At the LDA level, Ga8AsN7 (P3m1, #156) (remark: doubtful: it includes the strain energy of another functional's geometry) shows an alloy formation enthalpy from the P63mc parent compounds GaN and GaAs of 150.3 meV per atom.